Simulation summary

When La5Cu2Bi in I4/mcm is calculated with r2SCAN, the hull distance is 42 meV/atom, the cohesive energy (E_coh) is 4.10 eV/atom, the Fermi-level density of states is 0.90 per eV per atom, the band value of the electronic specific heat coefficient is 16.96 mJ/(mol K²), the D_calc is 7.12 g cm⁻³ and the SOC-corrected formation energy is -0.378 eV/atom.

We ran r2SCAN on Cu5Ga in R32 and found that its hull distance is 0.0 meV/atom, its cohesive energy (E_coh) is 3.79 eV/atom, its Fermi-level density of states is 0.28 per eV per atom, its band value of the electronic specific heat coefficient is 3.90 mJ/(mol K²) and its D_calc is 9.02 g cm⁻³.

When LaAu3Ga2 in C2/m is calculated with r2SCAN, the hull distance is 58 meV/atom, the cohesive energy (E_coh) is 3.91 eV/atom, the Fermi-level density of states is 0.49 per eV per atom, the band value of the electronic specific heat coefficient is 6.84 mJ/(mol K²), the D_calc is 11.6 g cm⁻³ and the SOC-corrected formation energy is -0.608 eV/atom.

We ran r2SCAN on La4Pt2Au3 in P-3m1 and found that its hull distance is 106 meV/atom, its cohesive energy (E_coh) is 5.11 eV/atom, its Fermi-level density of states is 0.65 per eV per atom, its band value of the electronic specific heat coefficient is 13.77 mJ/(mol K²), its D_calc is 11.47 g cm⁻³ and its SOC-corrected formation energy is -0.948 eV/atom.

When Ra2H2Te in I4/mmm is calculated with r²SCAN+rVV10, the phonon entropy Sph(50 K) is 41.5 J/(mol K), the phonon entropy Sph(100 K) is 85.0 J/(mol K), the phonon entropy Sph(200 K) is 136.5 J/(mol K), the phonon entropy Sph(298 K) is 170.5 J/(mol K), the phonon entropy Sph(600 K) is 243.0 J/(mol K) and the phonon entropy Sph(1000 K) is 303.0 J/(mol K).

We ran PET-OMAD-S (machine-learned potential) on InAsS in P2_1/m and found that its softest optical mode frequency at q = 0 (negative if unstable) is 32.25 cm-1, its linear CTE α_avg (300 K) is 22.18 ppm/°C, its thermodynamic Grüneisen parameter γth at 300 K is 2.084, its isobaric heat capacity at 300 K is 74.01 J/(mol K) and its entropy S at T = 298.15 K is 110.40 J/(mol K).

We ran PBEsol+DMFT on Ti5Pt3 in P4/mmm and found that its Sommerfeld parameter γ is 21.440 mJ/(mol K²).

We ran PBEsol+DMFT on Mn3Ir in I4/mmm ((001)-plane biaxial strain: +2.4%) and found that its Sommerfeld parameter γ is 42.64 mJ/(mol K²).

We ran r2SCAN on ordered Hf0.5Ti0.5O2 in I4_1/amd and found that its linear CTE α_avg (300 K) is 3.706 ppm/°C, its thermodynamic Grüneisen parameter γth at 300 K is 0.928, its isobaric heat capacity at 300 K is 56.13 J/(mol K) and its entropy S at T = 298.15 K is 60.03 J/(mol K).

We ran r²SCAN+rVV10 on vacancy-ordered double perovskite Cs2SnI6 and found that its phonon entropy Sph(50 K) is 148.5 J/(mol K), its phonon entropy Sph(100 K) is 276.3 J/(mol K), its phonon entropy Sph(200 K) is 423.9 J/(mol K), its phonon entropy Sph(298 K) is 511.2 J/(mol K), its phonon entropy Sph(600 K) is 667.8 J/(mol K) and its phonon entropy Sph(1000 K) is 782.1 J/(mol K).

When Cd3Se2S in Cc is calculated with r²SCAN+rVV10, the phonon entropy Sph(50 K) is 48.0 J/(mol K), the phonon entropy Sph(100 K) is 105.6 J/(mol K), the phonon entropy Sph(200 K) is 189.6 J/(mol K), the phonon entropy Sph(298 K) is 245.4 J/(mol K), the phonon entropy Sph(600 K) is 347.4 J/(mol K) and the phonon entropy Sph(1000 K) is 423.0 J/(mol K).

We ran r2SCAN on CrIr3 in Pm-3m and found that its constant-volume heat capacity at 50 K is 24.4 J/(mol K), its constant-volume heat capacity at 100 K is 63.6 J/(mol K), its constant-volume heat capacity at 200 K is 88.0 J/(mol K), its constant-volume heat capacity at 298 K is 94.4 J/(mol K), its constant-volume heat capacity at 600 K is 98.4 J/(mol K) and its constant-volume heat capacity at 1000 K is 99.2 J/(mol K).

When BaAg3Si in P4/nmm is calculated with r2SCAN, the hull distance is 39 meV/atom, the cohesive energy (E_coh) is 3.30 eV/atom, the Fermi-level density of states is 0.43 per eV per atom, the band value of the electronic specific heat coefficient is 5.05 mJ/(mol K²) and the D_calc is 7.01 g cm⁻³.

We ran r²SCAN+rVV10 on MnSbTe in P2_1/c and found that its hull distance is 122 meV/atom, its cohesive energy (E_coh) is 3.18 eV/atom, its Fermi-level density of states is 0.25 per eV per atom, its band value of the electronic specific heat coefficient is 1.80 mJ/(mol K²), its D_calc is 6.34 g cm⁻³ and its SOC-corrected formation energy is -0.253 eV/atom.

When rock-salt YAs in Fm-3m is calculated with PBEsol, the linear CTE α_avg (300 K) is 9.814 ppm/°C, the thermodynamic Grüneisen parameter γth at 300 K is 1.464, the isobaric heat capacity at 300 K is 48.04 J/(mol K) and the entropy S at T = 298.15 K is 67.10 J/(mol K).

When TaMo3 in P4/mmm is calculated with PET-OMAD-S (machine-learned potential), the entropy S at T = 298.15 K is 121.28 J/(mol K).

When Y2RhGe3 in Pmm2 is calculated with r2SCAN, the hull distance is 80 meV/atom, the cohesive energy (E_coh) is 5.06 eV/atom, the Fermi-level density of states is 0.45 per eV per atom, the band value of the electronic specific heat coefficient is 6.30 mJ/(mol K²) and the D_calc is 6.73 g cm⁻³.

We ran r2SCAN on Cu3Au4Ga in Pmma and found that its hull distance is 20 meV/atom, its cohesive energy (E_coh) is 3.60 eV/atom, its Fermi-level density of states is 0.28 per eV per atom, its band value of the electronic specific heat coefficient is 5.20 mJ/(mol K²), its D_calc is 14.56 g cm⁻³ and its SOC-corrected formation energy is -0.085 eV/atom.

We ran r²SCAN, harmonic, at constant volume on Th2NiC in Cmcm and found that its Cv (r2SCAN, harmonic, T = 298 K) is 93.6 J/(mol K).

We ran PET-OMAD, anharmonic (SCPH), at 300 K, on a structure that the potential relaxed and DFT didn't on Hf3NiO in Cmcm (temperature: 300) and found that its equilibrium volume at 300 K (SCPH, MLIP) is 15.29 Å³/atom and its lattice vibrational entropy at T = 300 K (SCPH, ML force field) is 166.0 J/(mol K).

We ran r2SCAN on CoNi4Cu in P4/mmm and found that its hull distance is 37 meV/atom, its cohesive energy (E_coh) is 4.51 eV/atom, its Fermi-level density of states is 1.18 per eV per atom, its band value of the electronic specific heat coefficient is 16.62 mJ/(mol K²) and its D_calc is 9.28 g cm⁻³.

We ran PET-OMAD-S (machine-learned potential) on CsTe in Pbam and found that its softest optical mode frequency at q = 0 (negative if unstable) is 22.79 cm-1, its linear CTE α_avg (300 K) is 42.48 ppm/°C, its thermodynamic Grüneisen parameter γth at 300 K is 1.694, its isobaric heat capacity at 300 K is 52.56 J/(mol K) and its entropy S at T = 298.15 K is 113.48 J/(mol K).

When Cu4Al with Pt on 2 of 16 Cu sites is calculated with r2SCAN, the reaction volume change ΔV/V0 (elements → compound) is 0.483 %, the formation enthalpy is -0.228 eV/atom and the E(compound) − E(competing phases) is 0.083 eV/atom.

We ran r2SCAN on Cd2OSe in Pnma and found that its constant-volume heat capacity at 50 K is 39.6 J/(mol K), its constant-volume heat capacity at 100 K is 64.0 J/(mol K), its constant-volume heat capacity at 200 K is 84.0 J/(mol K), its constant-volume heat capacity at 298 K is 91.6 J/(mol K), its constant-volume heat capacity at 600 K is 97.6 J/(mol K) and its constant-volume heat capacity at 1000 K is 98.8 J/(mol K).

When ZnRuO4 in P2/c is calculated with r2SCAN, the phonon entropy Sph(50 K) is 6.0 J/(mol K), the phonon entropy Sph(100 K) is 25.8 J/(mol K), the phonon entropy Sph(200 K) is 72.0 J/(mol K), the phonon entropy Sph(298 K) is 113.4 J/(mol K), the phonon entropy Sph(600 K) is 202.8 J/(mol K) and the phonon entropy Sph(1000 K) is 275.4 J/(mol K).

When Ca2In8Bi in P4/mmm is calculated with r2SCAN, the hull distance is 91 meV/atom, the cohesive energy (E_coh) is 2.59 eV/atom, the Fermi-level density of states is 0.49 per eV per atom, the band value of the electronic specific heat coefficient is 12.5 mJ/(mol K²), the D_calc is 6.59 g cm⁻³ and the SOC-corrected formation energy is -0.254 eV/atom.

We ran PBEsol+DMFT on NbSnS2Se2 in C2/m and found that its Sommerfeld parameter γ is 7.902 mJ/(mol K²).

When ScIr4Al3 in P4/mmm is calculated with r2SCAN, the hull distance is 0.0 meV/atom, the cohesive energy (E_coh) is 6.48 eV/atom, the Fermi-level density of states is 0.18 per eV per atom, the band value of the electronic specific heat coefficient is 3.36 mJ/(mol K²), the D_calc is 13.13 g cm⁻³ and the SOC-corrected formation energy is -1.041 eV/atom.

We ran r²SCAN+rVV10 on USe2Cl in Cmcm and found that its hull distance is 126 meV/atom, its cohesive energy (E_coh) is 4.65 eV/atom, its Fermi-level density of states is 0.35 per eV per atom, its band value of the electronic specific heat coefficient is 3.36 mJ/(mol K²), its D_calc is 7.06 g cm⁻³ and its SOC-corrected formation energy is -1.492 eV/atom.

When Cu6Sn4Si6P12S in I-43m is calculated with r²SCAN, harmonic, the r2SCAN first phonon gap ω_top/ω_bottom (no gap = 1) is 1.1, the zero-point energy (r2SCAN) is 45.7 meV/atom and the entropy of lattice vibrations at 298 K at the r2SCAN level is 821 J/(mol K).

When Co2TaTe6 in C2/m is calculated with r²SCAN+rVV10, the hull distance is 44 meV/atom, the cohesive energy (E_coh) is 3.93 eV/atom, the Fermi-level density of states is 0.22 per eV per atom, the band value of the electronic specific heat coefficient is 4.59 mJ/(mol K²), the D_calc is 7.79 g cm⁻³ and the SOC-corrected formation energy is -0.226 eV/atom.

When amorphous Al2O3–HfO2–Nb2O5 (30.5 mol% Al2O3, 47.3 mol% HfO2, 22.1 mol% Nb2O5) is calculated with r²SCAN+rVV10 (remark: a learned potential made the glass), the vibrational entropy S_vib at 300 K is 2.08 k_B per atom and the zero-point vibrational energy is 77.6 meV/atom.